First-principles data

KMnAmWO6 in P2_1 by r2SCAN+U → magnetic moment per formula unit 0.00 μB
Fe3Sn in P6_3/mmc by OFR2 → net magnetic moment 6.88 μB per formula unit
BaNiC2O6 in R-3m by r²SCAN (remark: not the ground state) → total spin moment 2.0 μB per formula unit
Rh7Co in Fm-3m by WC (remark: not the ground state) → magnetic moment 2.98 μB/formula unit
BaCaFeN2 in C2/m by HSE06 (remark: not the ground state) → magnetic moment 3.0 μB per formula unit
Hf4Ru3Ir in I4/mmm by r²SCAN → magnetic moment 0.34 μB/formula unit
MgAu6Sb in P4/mmm by r²SCAN → total magnetic moment 0.00 μB/formula unit
LiFeBr4 in I-4 by r2SCAN+rVV10 (remark: doubtful: it relaxed to a cell whose proportions differ from the given one's by over 8%; other calculations of this phase find no net moment) → total magnetic moment per formula unit 5.00 μB
V5Ge in Cmmm by r²SCAN → magnetic moment 0.00 μB/formula unit
HgCd3Se4 in P-43m by r2SCAN+rVV10 → total spin moment 0.00 μB per formula unit
CsK2OsBr8 in P2/m by r2SCAN+rVV10 → magnetic moment per formula unit 0.25 μB
Ba6Ni5O15 in R32 by HSEsol → magnetic moment per formula unit 2.00 μB